ZrSiO4 (I41/amd), Al on Si's site next to N on O's site
functional: PBE0
pair binding energy for Al_Si⁻¹ + N_O⁰ ⇌ (Al_Si–N_O)⁻¹ (energy released on pairing): -0.24 eV
pair binding energy for Al_Si⁻¹ + N_O⁻¹ ⇌ (Al_Si–N_O)⁻² (energy released on pairing): -0.88 eV

V₄GaSiC₂ (P6̄m2)
functional: r²SCAN
g(EF): 0.41 per eV per atom

AlTeS (P2₁/c)
functional: DFT-LDA
remark: doubtful: it includes the strain energy of another functional's geometry
ΔEf: -0.81 eV per atom

cristobalite-type BAsO4 (I-4)
functional: r²SCAN
Kurtz–Perry effective second-harmonic generation coefficient dKP: 2.49 pm/V
maximum SHG coefficient d for parallel pump and harmonic polarizations: 3.40 pm/V
Miller's rule coefficient Δ: 0.390 pm/V

CaTiO₃–BiGa₀.₅Al₀.₅O₃ heterointerface, (001) orientation, at the in-plane lattice constant of SrTiO₃
functional: a dielectric-dependent hybrid + spin-orbit coupling
hole barrier from CaTiO3 into BiGa0.5Al0.5O3: -0.767 eV
computed Eg(CaTiO₃): 3.834 eV
computed Eg(BiAl₀.₅Ga₀.₅O₃): 2.833 eV

Mg₃ZnO₄ (P4̄3m), F atom occupying an O lattice site, growth conditions giving the lowest defect formation energy
functional: r2SCAN with HSE06 band edges
remark: further charges may be stable
energy of formation for net charge +1 with the electron chemical potential at the VBM: -2.47 eV

pseudowollastonite-type SrGeO₃ (C2/c)
functional: r²SCAN
convex hull distance ΔE_hull: 0.0 meV per atom
E_coh: 5.36 eV per atom
density: 4.33 g/cm^3
measured: SrGeO3 (triclinic, P-1): density 4.47 g/cm³ (direct density measurement)

ZnAlAsS (R3m), S vacancy
functional: HSE
remark: further charges may be stable
E(0/+2) - E_VBM: 0.80 eV
E_CBM - E(0/+2): 1.47 eV
E(-2/0) - E_VBM: 1.93 eV
E_CBM - E(-2/0): 0.34 eV

Sr₃CaAl₈ (R3m)
functional: r²SCAN
bulk elastic modulus: 54 GPa

Ba3NiC4 (C2/m)
functional: r²SCAN
ΔEf: -0.16 eV per atom

LiFeF₆ (R3̄)
functional: LAK
remark: doubtful: it includes the strain energy of another functional's geometry
ΔEf: -2.32 eV per atom

ReFe₃Si₄ (Im3̄m)
functional: r²SCAN
bulk elastic modulus: 269 GPa